Sr4Zn (I4/mmm), neutral O interstitial, supercell of 25 atoms
functional: HSE12s
density of states within about 0.4 eV of the Fermi energy: 0.916 states/eV per atom

Mg2LiY (P4/mmm), 2 + 2 superlattice
functional: LAK
density of states within about 0.4 eV of the Fermi energy: 0.598 states/eV per atom